First-principles data

- BaYBS4 in C2/m: PET-MAD-S 1.6+D3(BJ) (machine-learned potential) unit cell volume (Z = 4) 638.2 Å³
- NiO2 in R-3m: r2SCAN volume of the unit cell (hexagonal axes) 92.34 Å³, number of formula units Z 3